DFT results

[PBEsol] Pd3Pb2Se2 in R-3m: cell volume per atom = 20.9 Å^3/atom
[r2SCAN] GePRh4 in P4/mmm, no. 123: cell volume per atom = 14.7 Å^3/atom
[PBE0] RbKMg2F6 in P4/mmm: cell volume per atom = 13.2 Å^3/atom
[PET-MAD-S 1.6 (machine-learned potential)] Ta3Mo2C5 in Immm: cell volume per atom = 10.8 Å^3/atom